Computed values

Within r2SCAN+rVV10, Im-3m K(110) on Immm RbO(011) (remark: this method failed a lab check: work of separation) is found to have a work of separation W_sep of 0.146 J/m2.
Within r2SCAN shifted to the HSE06 gap, RaTeO3 (P2_1/m) is found to have a photon energy at which the direct absorption coefficient reaches 1 μm⁻¹ of 4.18 eV, a calculated offset of the absorption onset above the band gap of 0.11 eV, a photon energy at which the direct absorption coefficient reaches 10 μm⁻¹ of 4.87 eV, an α_direct at λ = 589 nm of 0.00 per μm and a photovoltaic efficiency limit of a 0.5 μm film from direct optical transitions of 0.0 %.